Computed values

compound, space group, theory, E_f [eV/atom]
NiCuO2, I41/amd, r2SCAN, -0.88
TlRbO, C2/m, r²SCAN+rVV10, -1.11
LaRhAu, P21/c, r2SCAN, -0.74
In2Ni2Ba, P4/nmm, r2SCAN, -0.20